{"compound": "CaCu5-type Ni5Th", "method": "r2SCAN meta-GGA", "volumetric mass density [g/cm^3]": 10.63, "formation energy with respect to competing phases [meV per atom]": -56, "cohesive energy per atom [eV atom⁻¹]": 5.21, "total density of states (TDOS) at EF [per eV per atom]": 0.78}
{"compound": "CaB2SiO6", "space_group": "R-3, No. 148", "method": "RPA@r2SCAN", "formation energy [eV atom⁻¹]": -2.95}